Simulation summary

| Compound | Symmetry | Theory | 300 K resistivity of 8-nm-wide square nanowires calculated with the r²SCAN functional [μΩ-cm] |
|---|---|---|---|
| Mg1 O8 Sc5 | R-3m, no. 166 | r2SCAN meta-GGA | 109.3 |
| Ta2GaC MAX phase | - | r2SCAN meta-GGA | 24.6 |